Calculated properties

r2SCAN+rVV10 predicts that amorphous 50In2O3·28.3Al2O3·10.4Ga2O3·11.3SiO2 (remark: a learned potential made the glass) has an electronic dielectric constant of 3.71 and a static dielectric constant of 13.3. r2SCAN+rVV10 predicts that amorphous Si0.83Zr0.17O1.556N0.296 (remark: a learned potential made the glass) has an electronic dielectric constant of 2.76 and a static dielectric constant of 6.25. r2SCAN+rVV10 gives amorphous 87SiO2·13ZrO2 (remark: a learned potential made the glass; the cells have voids) an electronic dielectric constant of 2.32 and a static dielectric constant of 4.59. r2SCAN+rVV10 gives amorphous 54ZrO2·24.8Al2O3·21.2Ta2O5 (remark: a learned potential made the glass) an electronic dielectric constant of 4.06 and a static dielectric constant of 17.5. r2SCAN+rVV10 gives amorphous Sn65In25Ga10 oxide (remark: a learned potential made the glass) an electronic dielectric constant of 4.36 and a static dielectric constant of 15.5. r2SCAN+rVV10 gives amorphous Si42.86N57.14 (at.%) (remark: a learned potential made the glass) an electronic dielectric constant of 4.16 and a static dielectric constant of 8.64. r2SCAN+rVV10 predicts that amorphous Si94Y6 oxynitride with 35% N (remark: a learned potential made the glass) has an electronic dielectric constant of 2.92 and a static dielectric constant of 6.48. r2SCAN+rVV10 gives amorphous La0.61Al0.29Ba0.1O0.866N0.389 (remark: a learned potential made the glass) an electronic dielectric constant of 4.68 and a static dielectric constant of 24.2. r2SCAN+rVV10 predicts that amorphous 35.2Ta2O5·59.2TiO2·5.6Nb2O5 (remark: a learned potential made the glass) has an electronic dielectric constant of 4.75 and a static dielectric constant of 24.1.